Computed values

r²SCAN run on Cs2MgGe4 (space group P3m1) finished: magnetization M = 0.00 μB per atom
r2SCAN+rVV10 run on InSn2Cl5 (space group Aea2) finished: magnetization M = 0.00 μB per atom
r²SCAN run on CaNbO3 (space group Pnma) finished: magnetization M = 0.00 μB per atom
r²SCAN run on YBiH2 (space group P6_3/mmc) finished: magnetization M = 0.00 μB per atom
r²SCAN run on CsAuBrCl2 (space group P4/mmm) finished: magnetization M = 0.00 μB per atom
GGA-PBE run on Ca9Ag (space group Cmcm) finished: magnetization M = 0.00 μB per atom
r2SCAN+rVV10 run on CsAg3Se2 (space group C2/m) finished: magnetization M = 0.00 μB per atom
GGA-PBE run on Pb3SF4 (space group R-3m) finished: magnetization M = 0.00 μB per atom
r²SCAN run on ZrNiSi3 (space group Cmmm) finished: magnetization M = 0.00 μB per atom
r2SCANh run on LiLuMo2O8 (space group P2) finished: magnetization M = 0.00 μB per atom
r²SCAN run on La6YTh (space group Fm-3m) finished: magnetization M = 0.00 μB per atom
GGA-PBEsol run on ScNiAs (space group F-43m) finished: magnetization M = 0.00 μB per atom
r2SCAN+rVV10 run on RbCaAs (space group P4/nmm) finished: magnetization M = 0.00 μB per atom
r²SCAN run on LaHg2Si2 (space group I4/mmm) finished: magnetization M = 0.00 μB per atom
r²SCAN run on KAlTe2 (space group I4/mcm) finished: magnetization M = 0.00 μB per atom
r2SCAN+rVV10 run on CsCuHgS2 (space group Cmme) finished: magnetization M = 0.00 μB per atom
GGA-PBE run on half-Heusler MgAgAs finished: magnetization M = 0.00 μB per atom
GGA-PBE run on NaTi2Cl6 (space group Fdd2) finished: magnetization M = 0.33 μB per atom
r2SCAN+U run on Ba2ScWO6 (space group R-3m) finished: magnetization M = 0.00 μB per atom
r²SCAN run on LiLaTa2O7 (space group I-4m2) finished: magnetization M = 0.00 μB per atom
r²SCAN run on KAgLu2Se4 (space group Imma) finished: magnetization M = 0.00 μB per atom
r²SCAN run on ordered PdIn0.5Ga0.5 (space group P2_1) finished: magnetization M = 0.00 μB per atom
r²SCAN run on TaRuP (space group Pnma) finished: magnetization M = 0.00 μB per atom
r²SCAN run on TlCu2I3 (space group Cmcm) finished: magnetization M = 0.00 μB per atom